First-principles data

RPBE run on α-germanium telluride, compare: structure finished: RPBE band gap = 0.60 eV; vs measured: optical gap 0.5 eV